Simulation summary

PBEsol gives a neutral Pt-site vacancy (VPt) in CmPt₂ (Fd3̄m, #227) (24-atom cell) (remark: doubtful) a mean density of states in a window of roughly ±0.4 eV centred on EF of 0.650 states/eV per atom and a spin polarisation of the electronic states near the Fermi level of -18.66 %.
r2SCAN predicts that Ir1 Rh14 Zn1 (Amm2, #38) has a ħω_p of 5.01 eV, an rms Fermi velocity ⟨v_F²⟩^(1/2) of 3.29 ×10⁵ m/s, a resistivity–mean free path product (ρλ) of 7.10 ×10⁻¹⁶ Ω m², a minimum plasma energy ħω_p of 4.20 eV, a highest plasma frequency ωp in any direction of 5.39 eV and a ρλ along the most favorable axis of 6.23 ×10⁻¹⁶ Ω m².
HSE06 predicts that zinc-blende AlP has a calculated Eg^dir of 4.21 eV. Measurements on it find a smallest direct gap of 3.62 eV (zincblende, 298 K).
HSE06 predicts that C10H18Cl3EuN2O5 (P-1) has a calculated Eg^dir of 2.05 eV.
r2SCAN gives Cd1 O6 Pt1 Sr3 (R3̄c, #167) a mean on-site force constant Φii of Sr of 116 N/m, a mean on-site force constant Φii of Cd of 150 N/m, a mean on-site force constant Φii of Pt of 677 N/m and a mean on-site force constant Φii of O of 160 N/m.
r2SCAN predicts that Au1 O4 P1 (C2/c, #15) (at 300 K) has a third- to second-order force ratio F3/F2 in percent at classical thermal displacements of 13, a four-phonon scattering as a percentage of all scattering of heat-carrying phonons of 21 and a 100 × κC/(κP + κC) of 2.
r²SCAN+rVV10 gives Cs4 P6 S18 Th2 (P1̄, #2) a calculated bandgap energy of 2.7 eV.
r²SCAN shifted to the HSE06 gap predicts that F5 Li3 Rb2 (Ibam, #72) has a direct absorption onset at α = 1 μm⁻¹ of 7.80 eV, a calculated onset–gap separation (E_onset − E_gap) of 0.21 eV, a direct absorption onset at α = 10 μm⁻¹ of 9.02 eV, a direct-transition absorption coefficient α(589 nm) of 0.00 per μm and a photovoltaic efficiency limit of a 0.5 μm film from direct optical transitions of 0.0 %.